BaAl₂O₄ (#40), T = 300 K | DFT (r2SCAN) | phonon frequency at which cumulative κ_lat reaches 50% of the total 219 cm-1 | phonon frequency at which cumulative κ_lat reaches 90% of the total 555 cm-1
CN (#58), T = 600 K | DFT (r2SCAN) | phonon frequency at which cumulative κ_lat reaches 50% of the total 362 cm-1 | phonon frequency at which cumulative κ_lat reaches 90% of the total 790 cm-1
Mg₂CdSe₃ (#9), T = 300 K | r2SCAN+rVV10 | phonon frequency at which cumulative κ_lat reaches 50% of the total 31 cm-1 | phonon frequency at which cumulative κ_lat reaches 90% of the total 87 cm-1
BiMnS₂Cl (#62), T = 300 K | DFT (r2SCAN) | phonon frequency at which cumulative κ_lat reaches 50% of the total 32 cm-1 | phonon frequency at which cumulative κ_lat reaches 90% of the total 115 cm-1
Ruddlesden-Popper Sr₃Fe₂O₆, T = 600 K | r2SCAN+U | phonon frequency at which cumulative κ_lat reaches 50% of the total 75 cm-1 | phonon frequency at which cumulative κ_lat reaches 90% of the total 353 cm-1
Rb2LiPO4 (Cmc21), at 300 K | DFT (r2SCAN) | phonon frequency at which cumulative κ_lat reaches 50% of the total 44 cm-1 | phonon frequency at which cumulative κ_lat reaches 90% of the total 163 cm-1
Ba₃Sc₄O₉ (#148), T = 300 K | DFT (r2SCAN) | phonon frequency at which cumulative κ_lat reaches 50% of the total 82 cm-1 | phonon frequency at which cumulative κ_lat reaches 90% of the total 326 cm-1
CoCrS₂ (#115), T = 300 K | r2SCAN+rVV10 | phonon frequency at which cumulative κ_lat reaches 50% of the total 55 cm-1 | phonon frequency at which cumulative κ_lat reaches 90% of the total 130 cm-1